Computed values

crystal	symmetry	theory	result
Kr	Im-3m, cubic	PBEsol+D3(BJ)-ATM	unit cell volume (2 atoms) 94.70 Å³
PbGeTe<sub>3</sub>	R-3, rhombohedral	r²SCAN+rVV10	cell volume V (hexagonal axes) 976.2 Å³; number of formula units Z 6